Calculated properties

Calculations on Zn2SrO3 [Immm] with LDA yield a conventional cell volume (Z = 2) of 142.1 Å³.
Calculations on altaite (PbTe) with PBE yield a volume of the conventional unit cell (Z = 4) of 282.2 Å³.
Calculations on Bi2LiNa [P4/mmm] with r2SCAN yield a cell volume V (4 atoms) of 105.0 Å³.
Calculations on SbAgSn2Al2 [P-6m2] with PET-OMat-S (machine-learned potential) yield a unit-cell volume (6 atoms) of 139.0 Å³.
Calculations on Zn3SeTe2 [P63mc] with r2SCAN yield a unit cell volume (12 atoms) of 319.3 Å³.
Calculations on In4CuSb4S [R3m] with r2SCAN yield a cell volume (hexagonal axes) of 946.0 Å³ and a number of atoms in the cell of 30.
With r2SCAN, we obtain for RuMnHf2 [P4/mmm] a cell volume of 68.36 Å³ and a number of formula units Z of 1.
Calculations on Cd2MgCaBa2P2As2 [Cm] with PET-MAD-S 1.6 (machine-learned potential) yield a unit cell volume (Z = 2) of 524.9 Å³.
With r2SCAN, we obtain for Be2La2GeSi [P-6m2] a unit cell volume of 124.5 Å³ and a number of atoms in the cell of 6.
Calculations on RhSrO3 [Cmcm] with r2SCAN yield a conventional cell volume (20 atoms) of 241.8 Å³ and a volume per atom of 12.09 Å³.
With r2SCAN, we obtain for GaIn4P5 [I-4] a cell volume (20 atoms) of 491.0 Å³.
With r2SCAN, we obtain for Cu3GdO3 [P6_3/mmc] a unit cell volume (Z = 2) of 199.9 Å³ and a volume per atom of 14.28 Å³.
Calculations on MnNbTaB4 [Imm2] with PBEsol yield a volume of the conventional unit cell of 132.9 Å³ and a number of atoms in the cell of 14.
With r2SCAN-L, we obtain for SrCO3 [P2_1/m] a conventional cell volume of 133.3 Å³ and a number of formula units Z of 2.
Calculations on SbSe2 [Pa-3] with r2SCAN+D3(BJ) yield a unit-cell volume of 312.6 Å³ and a number of atoms in the cell of 12.
With r2SCAN, we obtain for Ba6Ga2Sn [Immm] a cell volume (Z = 4) of 1583 Å³ and a volume per atom of 43.97 Å³.
With r2SCAN, we obtain for Rh3Tb2Si5 [C2/c] a cell volume (40 atoms) of 651.2 Å³.
Calculations on WMoAl10 [P312] with r2SCAN yield a conventional cell volume (12 atoms) of 181.5 Å³.
Calculations on In3As2Sb [Cm] with r2SCAN yield a unit cell volume (Z = 4) of 737.0 Å³ and a volume per atom of 30.71 Å³.
With r2SCAN+D3(BJ), we obtain for CaO4Cl2 [Ccce] a unit-cell volume (Z = 4) of 396.7 Å³.
With r2SCAN, we obtain for CdPrCaSbO6 [Pc] a unit-cell volume (Z = 2) of 267.6 Å³.
Calculations on mixed-valence perovskite AuCsI3 with PET-OMAD-S+D3(BJ) (machine-learned potential) yield a cell volume (Z = 4) of 729.7 Å³.
Calculations on HfGeAs [P4/nmm] with MACE-MPA-0 (machine-learned potential) yield a unit cell volume (Z = 2) of 110.6 Å³.
Calculations on PdNaF3 [Pnma] with HSE06 yield a cell volume (Z = 4) of 268.2 Å³.
Calculations on Sn3SbAs [R3m] with r2SCAN+rVV10 yield a volume of the unit cell (hexagonal axes) of 407.6 Å³ and a number of formula units Z of 3.
Calculations on Pb2Si6C7Ge [P3m1] with PBEsol yield a cell volume of 218.7 Å³ and a number of formula units Z of 1.
Calculations on Nb2BiYO8 [C2] with r2SCAN+rVV10 yield a cell volume (24 atoms) of 302.9 Å³ and a volume per atom of 12.62 Å³.
Calculations on Li3AlN2 [Ia-3] with r2SCAN+rVV10 yield a volume of the unit cell of 833.3 Å³ and a number of atoms in the cell of 96.
Calculations on Cs4MnS4 [Immm] with r2SCAN+rVV10 yield a cell volume of 1317 Å³ and a number of atoms in the cell of 36.
With r2SCAN+U, we obtain for MoLa2O5 [P4/m] a unit cell volume of 982.4 Å³ and a number of atoms in the cell of 64.
Calculations on CuAgGa2Se2Te2 [P1] with r2SCAN yield a unit-cell volume (Z = 1) of 208.3 Å³ and a volume per atom of 26.03 Å³.
Calculations on AlGa3Se4 [P6_3mc] with r2SCAN+D4 yield a unit cell volume (16 atoms) of 396.2 Å³.